DFT results

According to r2SCAN, BaPd3Rh4O12 in Im-3 has a shear modulus of 83.9 GPa, a Young's modulus of 224 GPa, a Poisson ratio of 0.34, a density of 8.02 g/cm³, a hydrostatic bulk modulus of 226 GPa and a universal anisotropy index of 0.01.
According to r2SCAN, Rb2AgHg in P21/m has an absorption of a small sphere in water (400 to 700 nm) of 29 μm²/μm³ and an absorption of a small sphere in water (700 to 1350 nm) of 16 μm²/μm³.
At the r2SCAN with HSE06 band edges level, O-site N in hexagonal perovskite Ba5Ta4O15 (site 3e at 0.5 0 0, in the growth that favours it most) shows a formation energy with Fermi level at valence band top (charge +1) of 0.84 eV, a formation energy with Fermi level at valence band top (charge 0) of 2.09 eV and a formation energy with Fermi level at valence band top (charge -1) of 3.68 eV.
At the PBEsol level, TaMoRu3Ag3 in #187 shows a lowest optical phonon at the zone centre (negative if imaginary) of -68.26 cm⁻¹.